At the DFT (PBEsol) level, the hexagonal ordered LaAs0.5Sb0.5(11-20) surface (space group P6_3/mmc, #194) (6.6 Å thin film) shows a surface EA of 3.39 eV. At the r2SCAN meta-GGA level, the (001) surface of Mg3ZnO4 (space group P4/mmm) (ending in ZnO over MgO, from the bulk band edges) shows a surface EA of 1.89 eV. At the r2SCAN meta-GGA level, the wurtzite aluminum monophosphide(21-30) surface (AlP termination above AlP, from the bulk band edges) shows a surface EA of 3.54 eV. According to HISS+SOC, the (11-20) surface of rhombohedral SrSn2As2 (strontium tin arsenide) (space group R-3m, #166) (4.2 Å thin film) has a surface EA of 3.57 eV. According to r2SCAN+rVV10, the trigonal InGeS3(2-1-15) surface (space group P-31m, #162) (Ge0.5S1.5 (out of InGeS3) termination above InGe0.5S1.5 (out of InGeS3) and InGeS3, from the bulk band edges) has a surface EA of 4.84 eV. At the DFT-LDA level, the tetragonal In2SbBi(110) surface (space group I-42d, #122) (7.0 Å thin film) shows a surface EA of 4.37 eV. At the HISS level, the tetragonal calcium wolframate(101) surface (4.7 Å thin film) shows a surface EA of 1.60 eV. At the r2SCAN+rVV10 level, the (2-10) surface of ZnIn3AsTe4 (space group P1) (ending in ZnIn3AsTe3 over Te, from the bulk band edges) shows a surface EA of 4.27 eV. According to HSE06 hybrid DFT, the tetragonal Zn2GaPN4(110) surface (space group I-4, #82) (half a plane of ZnGa termination above N, from the bulk band edges) has a surface EA of 2.69 eV. According to r2SCAN meta-GGA, the (110) surface of Y2VO4(PO4) (space group I-4m2) (ending in 2 O over YV, from the bulk band edges) has a surface EA of 4.66 eV. At the r2SCAN+rVV10 level, the (001) surface of Cd2SnSiAs4 (space group I-4) (ending in half a plane of CdSn over 2 As, from the bulk band edges) shows a surface EA of 4.25 eV. According to DFT (PBEsol), the (100) surface of Al2S3 (space group C2/m) (7.4 Å film) has a surface EA of 4.60 eV. According to DFT (PBEsol), a (101)-oriented film of BaCaAsF (ca. 8 Å thick, in the ordered crystal's own setting) has an EA of 2.04 eV. At the r2SCAN+rVV10 level, a sheet of Sr2SnI6 (space group C2/m) (1 layer) shows a surface EA of 3.54 eV. According to r2SCAN meta-GGA, the orthorhombic monobasic potassium phosphate(010) surface (H termination above O and O, from the bulk band edges) has a surface EA of 0.64 eV. At the HSE06 hybrid DFT level, the (10-1) surface of triclinic PdScF6 (palladium scandium fluoride) (space group P-1, #2) (F termination above 2 F, from the bulk band edges) shows a surface EA of 6.44 eV. According to r2SCAN meta-GGA, the monoclinic trihafnium tetranitride(100) surface (space group C2/m, #12) (half a plane of Hf termination above N, from the bulk band edges) has a surface EA of 1.08 eV. According to r2SCAN+rVV10, the monoclinic C3H6N7NaO2(11-2) surface (space group C2/c, #15) (H (out of CH2NO2) termination above N (out of HN2), N, C (out of CN2), CN, 2 N (out of CN2), HN (out of HN2), CNO (out of CH2NO2), Na2H5 (out of Na2H6), CH2NO2, HN2, N, CN2, CN, CN, CN2, N, HN2, CH2NO2 and Na2H6, from the bulk band edges) has a surface EA of 2.59 eV. At the r2SCAN+rVV10 level, the (33-1) surface of monoclinic MgCd2Te3 (magnesium cadmium telluride) (space group Cc, #9) (MgCd2Te3 termination above MgCd2Te3, from the bulk band edges) shows a surface EA of 3.97 eV. According to r2SCAN meta-GGA, the anti-K2NiF4-type Ca4P2O(001) surface (Ca termination above P, from the bulk band edges) has a surface EA of 2.03 eV. At the r2SCAN+rVV10 level, the cubic AlNb4Te4Se4(111) surface (space group F-43m, #216) (Al termination above Se, from the bulk band edges) shows a surface EA of 5.12 eV. According to HISS+SOC, a nanosheet of trigonal YHBrI (space group P-3m1, #164) (thickness of 2 layers) has a surface EA of 2.53 eV. At the HSE06 hybrid DFT level, the (100) surface of Ba2Ni2ClF7 (space group P21/m) (ending in 2 F over 2 F and Ba, from the bulk band edges) shows a surface EA of 1.72 eV. At the r2SCAN meta-GGA level, the orthorhombic Cd2OSe(100) surface (space group Pnma, #62) (9.0 Å thin film) shows a surface EA of 4.63 eV. According to HSE06 hybrid DFT, the monoclinic La3VO5(OH)3(12-1) surface (space group P2_1/m, #11) (H (out of VOH) termination above O, H, O2H, O, VO (out of VOH) and La, from the bulk band edges) has a surface EA of 1.25 eV. According to HSE06 hybrid DFT, the alpha-hexaboron monoxide(01-12) surface (B termination above 2 B, from the bulk band edges) has a surface EA of 3.39 eV. At the r2SCAN meta-GGA level, the orthorhombic ordered Mg0.5Zn0.5S(100) surface (space group Pmc2_1, #26) (ZnS termination above MgS, from the bulk band edges) shows a surface EA of 3.64 eV. At the HSE06 hybrid DFT level, the (041) surface of BaSiN2 (space group Cmce) (ending in Ba over N and SiN, from the bulk band edges) shows a surface EA of -1.29 eV. According to DFT (PBEsol), the (010) surface of monoclinic LaCoN3 (lanthanum cobalt nitride) (space group C2/m, #12) (8.0 Å thin film) has a surface EA of 2.53 eV. According to r2SCAN meta-GGA, the (110) surface of cubic CsNbN2 (cesium niobium nitride) (space group Fd-3m, #227) (half a plane of N termination above CsNbN, from the bulk band edges) has a surface EA of 0.71 eV. According to HSE06 hybrid DFT, the rhombohedral diantimony tritelluride(01-18) surface (Te termination above Sb, from the bulk band edges) has a surface EA of 4.20 eV. According to HSE06 hybrid DFT, the (11-20) surface of Sr7CaPt2O12 (space group R32) (ending in 2 Sr over 2 O, from the bulk band edges) has a surface EA of 0.15 eV.